Computed values

At the HSE level, Sr2ZnAsP in P21/m shows a calculated energy gap of 1.17 eV.
At the HSE level, the point defect Niᵢ in a-In₂O₃ (remark: this method missed its lab check; a learned potential made the glass; only 2 of 6 sites gave a value) shows a standard deviation of the vertical +1 → +2 trap level above the valence band edge, taken over sites of 0.00 eV.
At the r²SCAN level, Sc4RuPt3 in I4/mmm (remark: metallic, and in good metals electrons carry most of the heat) shows a B/G of 2.89, a longitudinal acoustic velocity of 4.62 km/s, a transverse elastic wave velocity v_t of 2.25 km/s, a Debye sound velocity v_D of 2.53 km/s, a characteristic Debye temperature Θ of 291 K and a minimum phonon thermal conductivity of 0.76 W/m-K.
At the r²SCAN+D3(BJ)-ATM level, PtN₂ in No. 205 shows a min. optical phonon freq. at Γ (imag. as negative) of 180.6 cm-1, a mean high-frequency relative permittivity of 17.49, an orientationally averaged refractive index in the long-wavelength limit of 4.183 and a n_e − n_o of 0.000.
According to r²SCAN+rVV10, trigonal Ta₂C(011̄1) grown on hexagonal SrAg₅(101̄0) has a work of interfacial separation of 2.14 J/m2, a shortest interatomic distance across the interface of 2.53 Å and a contact potential difference of 0.40 eV.
At the PBEsol+D3(BJ) level, Cs2CdPb in Cmcm (remark: doubtful: it includes the strain energy of another functional's geometry) shows an enthalpy of formation of -0.13 eV/atom.
At the r²SCAN+rVV10 with HSE06 band edges level, Se on S's site in Sb8Se3S9 in P-1 (site 2i at 0.06 0.06 0.38) shows a trap level E_t − E_v (0/+2) of 0.09 eV, a trap depth E_c − E_t (0/+2) of 1.59 eV, a trap level E_t − E_v (-2/0) of 1.47 eV and a trap depth E_c − E_t (-2/0) of 0.21 eV.
According to r²SCAN, BaTiIrO₆ in No. 149 has a Weiss temperature of -151 K.